compound  symmetry  system  method  remark  result
BaSr2MgSi2O8  P-3m1  Eu on Sr's site, in the growth that favours it most  r²SCAN with HSE06 band edges  Its formation energy is below zero at every Fermi level, so either the crystal takes up this defect in bulk, or a competing phase that would limit it isn't listed  ΔEf(q = +1) with the Fermi energy at the VBM -2.84 eV; ΔEf(q = 0) with the Fermi energy at the VBM -0.17 eV
triclinic Mn2VS4  P-1, no. 2  T = 600 K  r2SCAN  metallic, and in good metals electrons carry most of the heat; the lattice part leaves out scattering by electrons, so may be too high  lattice heat conductivity 3.3 W/mK; isotope-pure lattice thermal conductivity (LTC) 3.3 W/mK; lattice thermal conductivity of a polycrystal with 100 nm grains 2.5 W/mK; lattice thermal diffusivity αL 1.4 mm²/s; isochoric heat capacity Cv 2.31 MJ/(m³ K); heat-capacity-weighted mean anharmonic linewidth relative to frequency (%) 3.7
PdGaOsAsTe2  P21/c  (100) surface, slab: large  the study of adsorption in HSE06+D4 (starting from r²SCAN's structures)  -  HSE06-D4 adsorption energy of CO -0.94 eV
trigonal SrAg2Se2  P-3m1, no. 164  -  r²SCAN+rVV10  -  shear elastic modulus 18.7 GPa; Young modulus 50.4 GPa; Poisson ratio 0.35; calculated density 6.29 g cm⁻³; hydrostatic bulk modulus 56.0 GPa; A^U 0.52
cubic MnCo3Se4  P-43m, no. 215  -  LDA  doubtful  E_f -0.31 eV/atom
NiSbO(PO4)  C2/c  -  r²SCAN+U+rVV10  -  largest atom-resolved magnetic moment 1.71 Bohr magnetons; μ0M 0.00 T; energy change from FM to the most stable non-FM ordering -4 meV per magnetic atom
tetragonal Y5InGe2  I4/mcm, no. 140  -  r2SCAN  -  Y 4d partial density of states at the Fermi level per eV per Y atom 0.68; In 5s partial density of states at the Fermi level per eV per In atom 0.006; In 5p partial density of states at the Fermi level per eV per In atom 0.13; Ge 4s partial density of states at the Fermi level per eV per Ge atom 0.009; Ge 4p partial density of states at the Fermi level per eV per Ge atom 0.11
hexagonal Ca6MnN5  P63/mcm, no. 193  -  r²SCAN and PBEsol+U  -  highest infrared-active longitudinal optical mode frequency 773 cm-1
trigonal GaSiO3  P-31m, no. 162  applied [0001]–[11-20] shear of +0.75%  r²SCAN+D4  -  energy relative to the unstrained structure 0.086 meV/atom; shear stress τ 0.324 GPa
rhombohedral La2CSe  R-3m, no. 166  -  HSE06  -  computed energy band gap 0.34 eV
62Al2O3·31Y2O3·7La2O3 glass  -  -  r²SCAN+rVV10  a learned potential made the glass; this method failed its lab check; its conductivities tend to be low  vibrational thermal conductivity at 600 K in the Allen–Feldman model 1.17 W/mK
Rb2NaLi4SbTe2  I4/mmm  -  HSE06+D3  -  E_f -1.04 eV/atom
Cu15ZnAl4  P4/mmm  -  r2SCAN  -  ħω_p 8.21 eV; rms Fermi velocity ⟨v_F²⟩^(1/2) 10.5 ×10⁵ m/s; product of resistivity and mean free path 7.87 ×10⁻¹⁶ Ω m²; plasma frequency along the direction where it is lowest 8.02 eV; maximum plasma frequency 8.30 eV; resistivity–mean free path product along the best axis 7.59 ×10⁻¹⁶ Ω m²
monoclinic InGa2AlS6  C2/c, no. 15  holes in the valence band  r²SCAN + SOC  -  maximum PF/τ at room temperature 23 ×10¹⁰ W/(m K² s); maximum PF/τ at 600 K 30 ×10¹⁰ W/(m K² s); maximum PF/τ at 900 K 32 ×10¹⁰ W/(m K² s)
SnNbMoO6  P42nm  -  r²SCAN+U and HSE06  -  maximum thickness-shear-mode (TSM) coupling coefficient k² 1.6 %; maximum e31,f 0.61 C/m²; maximum piezoelectric energy-harvesting figure of merit (FOM) 2.2 GPa
orthorhombic WO2F2 (tungsten difluoride dioxide)  Cmcm, no. 63  -  HSE06  -  computed energy band gap 4.23 eV